DFT results

| formula | symmetry | system | theory | remark | result | experiment |
|---|---|---|---|---|---|---|
| C₂₆H₂₂Cu₃N₈O₁₀ | P1̄, #2 | - | r²SCAN+rVV10 | - | electrons per atom (filled shells, Cu 3d) 9.5; band centre from the valence band top (filled shells, Cu 3d) -1.53 eV; electrons per atom (filled shells, C 2p) 2.3; band centre from the valence band top (filled shells, C 2p) -6.14 eV; electrons per atom (filled shells, O 2p) 4.8; band centre from the valence band top (filled shells, O 2p) -4.28 eV | - |
| Cd3CoCl8 | R-3m | - | r²SCAN+U+rVV10 | - | mean field temperature 2.1 K; Curie Weiss temperature -6.3 K; magnon bandwidth 0.72 meV; fastest magnon speed 0.57 km/s | - |
| Y₂RuIr₃Ge₄ | P4̄m2, #115 | - | DFT-r2SCAN | - | unscreened plasma energy of free electrons 4.06 eV; least unscreened plasma energy over polarisations 2.21 eV; lowest plasmon 18.98 eV; sunlight absorbed by an opaque piece 44 %; daylight through a 10 nm film 28 %; width of hyperbolic range 0.00 eV | - |
| Ni₆Sn₂Si | P6̄2m, #189 | - | DFT-r2SCAN | - | states at the Fermi level 0.26 per eV per atom | - |
| Rh2IrSe6 | C2/m | - | DFT-r2SCAN | - | interband ε2 (0.5 eV) 12; interband ε2 (0.75 eV) 22; interband ε2 (1 eV) 14; interband ε2 (1.25 eV) 16; interband ε2 (1.5 eV) 15; interband ε2 (2 eV) 20 | - |
| BaAg₂SnSe₂S₂ | C2, #5 | - | r²SCAN + SOC | The undoped crystal's own electrons and holes change the coefficient by 10 μV/K or more up to 10¹⁸ per cm³ at 900 K, and the second set's often at heavier doping and lower temperature too. Those values hang on the gap, and on giving electrons and holes the same relaxation time. r2SCAN usually makes a gap too narrow. HSE06 gives these bands a gap of 1.10 eV | undoped conductivity over relaxation time (third, 300 K) 5.9e-06 ×10¹⁸ per Ω m s; undoped conductivity over relaxation time (third, 600 K) 0.0049 ×10¹⁸ per Ω m s; undoped conductivity over relaxation time (third, 900 K) 0.060 ×10¹⁸ per Ω m s | - |
| α-Zn₃P₂ | - | - | DFT-r2SCAN | - | shear modulus 39 GPa; Young's modulus 100 GPa | Young's modulus = 98 GPa (polycrystal, ultrasonic wave velocities) |
| SrNiIrCu | R3m, #160 | - | DFT-r2SCAN | - | bulk modulus 92 GPa | - |
| Bi₂Cu(SeO₃)₄ | P2₁/c, #14 | - | r²SCAN+U | - | electrons per atom (filled shells, Se 4p) 2.1; band centre from the valence band top (filled shells, Se 4p) -4.78 eV; electrons per atom (filled shells, O 2p) 4.9; band centre from the valence band top (filled shells, O 2p) -2.77 eV | - |
| (101̄0) Ta₅Mo surface | P3̄m1, #164 | 8.0-Å-thick slab | r²SCAN+SOC | doubtful: it includes the strain energy of another functional's geometry | surface energy 3.1 J/m2 | - |
| Hf₂RhPt₉ | P4/mmm, #123 | - | DFT-r2SCAN | - | sizes of spin moments (with spin-orbit coupling, Rh) 1.01 μB | - |
| Bi₂Te | I4₁/amd, #141 | - | r²SCAN+rVV10 | - | nearest neighbours (Bi–Te) 3.10 Å | - |
| BaMg2Sb2 | P-3m1 | - | derived from AMSET without the carriers' screening of phonons (r²SCAN's bands fitted to HSE06's, with spin-orbit coupling), and from the phonons' Boltzmann equation (r²SCAN+rVV10) | - | peak figure of merit with holes at 900 K for the lattice scaled from 300 K 0.394 | - |
| Pb₃SnS₄ | Pmma, #51 | - | MACE-MPA-0 (machine-learned potential) | doubtful: the cells may differ in a second way, such as a distortion that only some of them made, so their differences needn't come from the stated change | energy relative to the Pmn21 order 4.620 meV/atom | - |
| CsBiCuF6 | P1 | - | DFT-r2SCAN | - | hole mass (at 15° from the normal to the ac plane) 32 m_e | - |
| C₉H₇FeO₄ | P1̄, #2 | - | r²SCAN+rVV10 | - | elastic constant (C24) -4.8 GPa; elastic constant (C25) -1.1 GPa; elastic constant (C26) -2.1 GPa; elastic constant (C34) 3.7 GPa; elastic constant (C35) -1.4 GPa; elastic constant (C36) 2.1 GPa | - |